First-principles data

rhombohedral NiS (02-21) deposited on cubic InSb (110)
functional: r2SCAN+rVV10
remark: this method failed a lab check: work of separation
work of separation: 0.71 J/m^2

palladium(II) bromide [C2/c], free holes
functional: HSE06 + SOC
Seebeck coefficient S at T = 900 K and doping concentration 1e+18 cm⁻³: 732 μV K⁻¹
Seebeck coefficient S at T = 900 K and doping concentration 1e+19 cm⁻³: 534 μV K⁻¹
Seebeck coefficient S at T = 900 K and doping concentration 1e+20 cm⁻³: 339 μV K⁻¹
Seebeck coefficient S at T = 900 K and doping concentration 1e+21 cm⁻³: 167 μV K⁻¹

Sr2Pt3AuZn4 [P-4m2]
functional: DFT-r2SCAN
atomic volume: 19.9 Å³ per atom

Ba2GdRuO6 [Fm-3m]
functional: DFT-r2SCAN
size of the Gd NMR quadrupolar coupling CQ: 9.59 MHz
highest nuclear quadrupole resonance frequency of gadolinium: 4.80 MHz
principal EFG component Vzz at the Ru site: 0.40 ×10²¹ V/m²
electric field gradient asymmetry η at the ruthenium nucleus: 0.03
size of the Ru NMR quadrupolar coupling CQ: 4.43 MHz
highest nuclear quadrupole resonance frequency of ruthenium: 1.33 MHz

CaPdAs2 [Cmcm]
functional: DFT-r2SCAN
unscreened free-carrier plasma energy ħω_p: 2.81 eV
minimum unscreened ħω_p over polarizations: 2.55 eV
lowest plasmon energy: 16.78 eV
total solar absorptance of an opaque surface: 57 %
luminous transmittance T_lum for a 10 nm thin film: 30 %
width of the energy range where the principal components of Re ε differ in sign: 0.00 eV

HfFe4Ge6 [I-42m]
functional: DFT-r2SCAN
N(EF) including spin-orbit coupling: 0.06 per eV per atom

La8Ge5Bi [I-4]
functional: DFT-r2SCAN
La 5d partial density of states at the Fermi level per eV per La atom: 0.90
La 4f partial density of states at the Fermi level per eV per La atom: 0.066
Ge 4s partial density of states at the Fermi level per eV per Ge atom: 0.008
Ge 4p partial density of states at the Fermi level per eV per Ge atom: 0.093
Bi 6s partial density of states at the Fermi level per eV per Bi atom: 0.005
Bi 6p partial density of states at the Fermi level per eV per Bi atom: 0.063

Y7Pd3 [P63mc]
functional: DFT-r2SCAN
local magnetic moment on Pd: 0.04 Bohr magnetons

Rh2Pt3Cu [P4/mmm]
functional: DFT-r2SCAN
DOS at the Fermi level: 1.12 per eV per atom

Mn3Se2S4 [P21/c]
functional: DFT-r2SCAN
largest local moment: 4.32 Bohr magnetons
μ_0M_s: 0.00 T
energy advantage of parallel spin alignment over the best alternative arrangement: -108 meV per magnetic atom

BaTi5O11 [P21/c]
functional: DFT-HSE06
theoretical E_gap: 4.29 eV

MnAu6Al [I4/mmm]
functional: DFT-r2SCAN
μ_0M_s: 0.36 T
spin polarization of the density of states at the Fermi level: -3 %

Rb2BaSiTe4 [P212121], temperature: 300
functional: Boltzmann equation in PET-MAD, on a structure that the potential relaxed and DFT didn't
direction-averaged lattice thermal conductivity at 300 K from the phonon BTE with a machine-learning interatomic potential: 0.25 W/(m K)
largest eigenvalue of the κl tensor at 300 K (MLIP + BTE): 0.26 W/(m K)
LTC in the most thermally resistive direction at 300 K from the phonon Boltzmann equation with MLIP force constants: 0.24 W/(m K)
κph anisotropy ratio (max/min, 300 K, MLFF + BTE): 1.07
mean lattice contribution to the thermal conductivity at 300 K with all elements monoisotopic (Boltzmann equation, machine-learnt potential): 0.25 W/(m K)
phonon ⟨Γ/ω⟩ at 300 K (MLIP, BTE): 6.34 %

CaLaPd2Sb2 [P-3m1], on the lattice of BaLaPd2Sb2
functional: DFT-PBEsol
lowest optical phonon frequency at Γ (imaginary shown as negative): 21.62 cm⁻¹

BaSnNb2O8 [C2/m]
functional: DFT-HSE06
theoretical E_gap: 5.81 eV

AgBi2IrO6 [R3]
functional: DFT-r2SCAN
Ag 4d partial density of states at the Fermi level per eV per Ag atom: 0.060
Bi 6s partial density of states at the Fermi level per eV per Bi atom: 0.033
Bi 6p partial density of states at the Fermi level per eV per Bi atom: 0.027
Ir 5d partial density of states at the Fermi level per eV per Ir atom: 0.59
O 2p partial density of states at the Fermi level per eV per O atom: 0.11